Calculated properties

We ran DFT (r2SCAN) on hexagonal LaMg₁₅ (P6̄m2) and found that its σ_abs/V for a small spherical nanoparticle in water at λ = 400–700 nm is 8.8 μm²/μm³ and its σ_abs/V for a small spherical nanoparticle in water at λ = 700–1350 nm is 1.9 μm²/μm³.

We ran hybrid DFT (HSE06) on the (010) surface of Ag2Zn2TeO6 (C2/m) (9.2 Å film) and found that its surface ionization potential is 5.9 eV.

We ran DFT (r2SCAN) on monoclinic Cd₃Zn₃S₂Te₄ (Cm) ((001) plane strained biaxially by +0.5%) and found that its wavenumber of the lowest-lying optical phonon at the Brillouin zone centre (negative if imaginary) is 24.35 cm⁻¹.

We ran DFT (r2SCAN) on tetragonal BiInNbO₆ (P4₂nm) and found that its absolute value of the nuclear quadrupole coupling constant of indium is 132 MHz, its max. NQR freq. (In) is 21.9 MHz, its electric field gradient Vzz at Nb is -5.97 ×10²¹ V/m², its η of the EFG at Nb is 0.95, its absolute value of the nuclear quadrupole coupling constant of niobium is 46.2 MHz and its max. NQR freq. (Nb) is 7.10 MHz.